Computed values

orthorhombic Hf2Co2In (Immm) by r²SCAN => net magnetic moment 0.31 μB/atom
orthorhombic HfTiRh2 (Cmcm) by r²SCAN => unscreened plasma energy of free electrons 4.47 eV, least unscreened plasma energy over polarisations 4.00 eV, lowest plasmon 11.77 eV, sunlight absorbed by an opaque piece 42 %, daylight through a 10 nm film 28 %, width of hyperbolic range 0.00 eV
triclinic GdIn17As6Se36 (P1) by r2SCAN+rVV10 (remark: the magnetic order is undecided) => largest atomic moment 6.97 μB
tetragonal Ac3I2O10 (I4/mmm) by r²SCAN => magnetisation 0.042 T, spin polarisation at Fermi level 18 %
hexagonal DyNi2Ga3 (P6/mmm) by r²SCAN => volume 15.4 Å³/atom
orthorhombic Ta2Pt3Se8 (Pbam) by r²SCAN => strongest infrared line 205 cm-1, strongest infrared line's intensity 235 km/mol, total infrared intensity 613 km/mol, highest polar longitudinal frequency 262 cm-1
orthorhombic Sr3Cu4 (Cmcm) by r²SCAN (remark: metallic, and in good metals electrons carry most of the heat) => bulk over shear modulus 2.19, longitudinal sound speed 3.53 km/s, transverse sound speed 1.88 km/s, mean sound speed 2.10 km/s, Debye temperature 216 K, minimum lattice thermal conductivity 0.48 W/(m K)
Y2Zn3In (Fmmm) by r²SCAN => nearest neighbours (Zn–Zn) 2.51 Å, nearest neighbours (Zn–In) 2.67 Å, nearest neighbours (Y–Zn) 3.09 Å, nearest neighbours (Y–In) 3.19 Å
tetragonal Zr2Ti2PdAu (I-4m2) by r2SCAN+SOC => formation energy -0.42 eV/atom
rhombohedral MgTiGe3O9 (R-3) by r²SCAN => bulk modulus 222 GPa
monoclinic Sr3Rh2Sn4 (C2/m) by r²SCAN => states at the Fermi level 0.56 per eV per atom
orthorhombic AgZnCo2F8 (Cmmm) by HSE => sizes of the largest moments within atomic spheres (Co) 2.64 μB, sizes of the largest moments within atomic spheres (Ag) 0.61 μB, sizes of the largest moments within atomic spheres (F) 0.14 μB
tetragonal CsICl3 (I4/mmm) by r2SCAN+rVV10 => electron density of states mass 11 m_e, effective density of conduction states at 300 K 8.7e+20 per cm³, distance to the next conduction band 0.00 eV, hole mass 0.47 m_e, hole density of states mass 2.6 m_e, effective density of valence states at 300 K 1e+20 per cm³
trigonal Hf3TiSn2C2 (P3m1) by r²SCAN => field gradient Vzz (Ti) 1.43 ×10²¹ V/m², field gradient's asymmetry (Ti) 0.00, quadrupole coupling size (Ti) 8.54 MHz, highest NQR line (Ti) 1.83 MHz
trigonal HfZr2Se6 (P-3m1) by r2SCAN+D4 => formation energy -1.57 eV/atom
LaNiSb2 (P4/nmm) by DFT-LDA => density of states within about 0.2 eV of the Fermi level 0.635 states/eV per atom
trigonal CsK2Ho(PO4)2 (P-3m1), Mg_Ho center by r2SCAN with HSE06 band edges (remark: further charges may be stable) => emission width at 300 K (electron capture at charge 0) 0.79 eV
P-1 HfZrO4(001) [baddeleyite (001)] on Fm-3m MnS(100) by r2SCAN+rVV10 => work of separation 1.56 J/m², shortest distance across 2.03 Å, interface dipole 0.19 eV
tetragonal LaRuCuGa2 (P4/nmm) by r²SCAN => resistivity times mean free path along worst axis 20.5 ×10⁻¹⁶ Ω m²
trigonal Sn2GeBr6 (P-3m1) by r2SCAN+rVV10 => field gradient Vzz (Sn) 0.85 ×10²¹ V/m², field gradient's asymmetry (Sn) 0.00, field gradient Vzz (Ge) 1.33 ×10²¹ V/m², field gradient's asymmetry (Ge) 0.00, quadrupole coupling size (Ge) 6.31 MHz, highest NQR line (Ge) 1.05 MHz
tetragonal Ba2PdPt4Ga3 (P-4m2) by r²SCAN => states at the Fermi level 0.42 per eV per atom
orthorhombic La3GaP4 (Pnma) by r2SCAN+rVV10 => formation energy -1.41 eV/atom
monoclinic Ru2PtAl3 (P2/m) by PBEsol+DMFT => largest lasting moment of a d shell in the paramagnet 0.000 μB, largest instantaneous moment of a d shell 1.356 μB, mass enhancement of the quasiparticles 1.087
hexagonal La3MnGaSe7 (P63), for T = 300 K by r2SCAN+rVV10 => cubic forces at classical thermal displacements percent of harmonic 19, four phonon percent of heat carrying phonons scattering 7, tunnelling percent of conductivity 17